Computed values

* tetragonal Au<sub>2</sub>AgGeTe<sub>4</sub> (I-42m): r2SCAN+rVV10 density of states at the Fermi level 0.50 per eV per atom
* hexagonal Ga<sub>3</sub>Ru<sub>2</sub>Ca (P6/mmm): r²SCAN density of states at the Fermi level 0.45 per eV per atom
* tetragonal InPd<sub>12</sub>Mn<sub>3</sub> (P4/mmm): r²SCAN density of states at the Fermi level 0.83 per eV per atom
* cubic Co<sub>2</sub>ZrSc (Fm-3m): r²SCAN density of states at the Fermi level 0.41 per eV per atom
* orthorhombic Co<sub>4</sub>Mg<sub>9</sub>La<sub>11</sub> (Cmmm): r²SCAN density of states at the Fermi level 0.71 per eV per atom
* monoclinic BiCo<sub>2</sub>Ti<sub>8</sub> (C2/m): r²SCAN density of states at the Fermi level 0.81 per eV per atom
* tetragonal CoNb<sub>4</sub>Ge (P4/mcc): r²SCAN density of states at the Fermi level 0.81 per eV per atom
* monoclinic RuNi<sub>4</sub>Mo (C2/m): r²SCAN density of states at the Fermi level 1.00 per eV per atom